- MgTeS3 (space group P63): r2SCAN+rVV10 conventional cell volume (10 atoms) 240.9 Å³, volume per atom 24.09 Å³
- zinc pyroarsenate (space group P-1): DFT (r2SCAN) conventional cell volume 264.3 Å³, number of atoms in the cell 22, volume per atom 12.01 Å³
- Si3C2 (space group R3m): DFT-LDA unit cell volume (hexagonal axes) 350.6 Å³, number of formula units Z 6
- CdMgTe2 (space group P3m1): DFT (PBE) unit cell volume 141.5 Å³, number of formula units Z 1
- Ca2IrAl (space group R3m): r2SCAN+rVV10 unit-cell volume (hexagonal axes, Z = 3) 340.2 Å³, volume per atom 28.35 Å³
- NaCo2B2 (space group I4/mmm): DFT (r2SCAN) cell volume (10 atoms) 126.8 Å³
- Fe8Ga2Sn (space group C2/m): DFT (r2SCAN) volume of the unit cell (Z = 2) 286.7 Å³
- NaK2Cl3 (space group I4/mmm): DFT (r2SCAN) unit-cell volume 341.2 Å³, number of formula units Z 2, volume per atom 28.43 Å³
- Ti6C5F (space group C2/m): DFT (r2SCAN) unit cell volume 249.6 Å³, number of formula units Z 2, volume per atom 10.40 Å³
- Zr8Ni3Ge (space group P422): DFT (r2SCAN) volume of the conventional unit cell 226.0 Å³, number of atoms in the cell 12
- Cu4Te4I (space group Immm): r2SCAN+rVV10 unit cell volume 436.7 Å³, number of formula units Z 2
- SZO (space group R3c): DFT (PBEsol) unit cell volume (hexagonal axes, Z = 6) 413.5 Å³, volume per atom 13.78 Å³
- ThAuAs (space group Pnma): r2SCAN+rVV10 volume of the conventional unit cell 273.5 Å³, number of formula units Z 4
- GeSi11 (space group Cm): PET-MAD-S 1.6 (machine-learned potential) volume of the unit cell (Z = 2) 488.8 Å³
- ScGeTe3 (space group P21/m): r2SCAN+rVV10 volume of the conventional unit cell (Z = 2) 296.7 Å³
- LaY3Al8 (space group P-4m2): DFT (PBE) unit cell volume (Z = 1) 250.9 Å³